PBEsol predicts that La2Mg in I4/mmm has a net moment m per formula unit of 0.00 Bohr magnetons.
r2SCAN+U gives the chromium oxide Cr5O12 in #177 a net magnetisation of 6.00 μB per formula unit.
r2SCAN predicts that Ni12Ga7GeAs4 in #6 has a magnetic moment per formula unit of 0.00 μB.
HSE06 gives the indium tantalum oxide In2Ta4O11 in #167 a magnetic moment of 0.00 μB per formula unit.
LDA predicts that the titanium zirconium vanadium selenide TiZrVSe6 in #146 (remark: another spin order may be lower) has a total spin moment per formula unit of 1.11 μB.
HSE06 gives IrCoCuAl intermetallic in #216 (remark: another spin order may be lower) a magnetic moment of 1.60 μB per formula unit.
PBEsol gives CoNi2Fe3 intermetallic in #156 (remark: another spin order may be lower) a total magnetic moment of 10.64 μB per formula unit.
r2SCAN+rVV10 predicts that potassium ruthenate(VI) (K2RuO4) in #62 has a net moment per formula unit of 0.00 μB.